{"compound": "WMoO6", "space_group": "Amm2", "method": "optB88-vdW", "unit cell volume (16 atoms) [Å³]": 204.1}
{"compound": "Cu3Au", "space_group": "Fm-3m", "method": "PET-OMAD-S (machine-learned potential)", "cell volume (16 atoms) [Å³]": 205.9}
{"compound": "wurtzite beryllium telluride", "space_group": "P6_3mc, No. 186", "method": "r²SCAN", "cell volume [Å³]": 90.65, "number of atoms in the cell": 4}
{"compound": "Al8Co4Hf", "space_group": "I4/mmm, No. 139", "method": "MACE-MPA-0 (machine-learned potential)", "conventional cell volume [Å³]": 357.6, "number of formula units Z": 2, "volume per atom [Å³]": 13.75}